{"compound": "La₆PtAu₅", "space_group": "Immm, No. 71", "method": "DFT (r2SCAN)", "400–700 nm absorption cross section per volume of a sphere in water in the small-particle limit [μm²/μm³]": 30, "700–1350 nm absorption cross section per volume of a sphere in water in the small-particle limit [μm²/μm³]": 7.3}